DFT results

Task: estimate the r2SCAN meta-GGA result for BaSr<sub>2</sub>S<sub>3</sub> (space group Immm).
Answer: volume of the unit cell (12 atoms) 353.7 Å³

Q: What does r2SCAN meta-GGA give for MoB (space group Pnma)?
A: The volume of the unit cell (Z = 4) is 83.04 Å³.

Task: estimate the DFT (PBE) result for HfZrTi<sub>2</sub>O<sub>8</sub> (space group C2/m).
Answer: volume of the unit cell 282.6 Å³ and number of formula units Z 2

Task: estimate the r2SCAN meta-GGA result for Li<sub>4</sub>RhZrO<sub>6</sub> (space group C2).
Answer: volume of the unit cell 228.0 Å³ and number of formula units Z 2